First-principles data

[r²SCAN+rVV10] Sn6AsSe3S2 (space group C2/m): permittivity at 633 nm (ε1) = 18, permittivity at 633 nm (ε2) = 35
[r2SCAN] La2O6S (space group C2/c), at 300 kelvin: frequency below which heat is carried in 100 nm grains (50%) = 83 cm-1, frequency below which heat is carried in 100 nm grains (90%) = 364 cm-1
[r²SCAN+rVV10] C17H18N2O3 (space group P-1): calculated least direct gap = 2.56 eV
[HSE06] Na2SiSe4 (space group C2/m): calculated band gap = 1.74 eV
[HSE06] Sn2CdS3 (space group Imm2), two-dimensional structure, 2-layer: surface ionization energy = 4.64 eV
[r2SCAN] La2IrS5 (space group Pbam): electrons per atom (filled shells, La 5d) = 1.8, electrons per atom (filled shells, La 4f) = 0.2, band centre from the Fermi level (filled shells, La 4f) = -1.88 eV, electrons per atom (filled shells, Ir 5d) = 7.4, band centre from the Fermi level (filled shells, Ir 5d) = -2.62 eV, electrons per atom (filled shells, S 3p) = 4.6
[r²SCAN+SOC] Pt3Sc2Mg2 (space group R-3m), (10-11) surface, 11.6 Å thick: work function = 2.94 eV
[r²SCAN+U] V9Ni4O27 (space group P1): formation energy = -2.07 eV/atom
[r2SCAN] ZnPt2Rh (space group P4/mmm): shear modulus = 81.8 GPa, Young's modulus = 220 GPa, Poisson ratio = 0.34, density = 16.1 g/cm³, hydrostatic bulk modulus = 234 GPa, universal anisotropy index = 0.91
[r2SCAN] WVTa (space group Imma): unscreened plasma energy of free electrons = 4.38 eV, least unscreened plasma energy over polarisations = 4.11 eV, lowest plasmon = 22.55 eV, sunlight absorbed by an opaque piece = 41 %, daylight through a 10 nm film = 11 %, width of hyperbolic range = 0.00 eV
[r2SCAN] Na3Bi(AsO4)(BO3) (space group P21/m): quadrupole coupling size (B) = 3.00 MHz, highest NQR line (B) = 1.54 MHz, field gradient Vzz (As) = -3.90 ×10²¹ V/m², field gradient's asymmetry (As) = 0.45, quadrupole coupling size (As) = 29.3 MHz, highest NQR line (As) = 15.1 MHz
[HSE06] FeZr4N2 (space group Cmcm), spin polarisation off: calculated band gap = 0.00 eV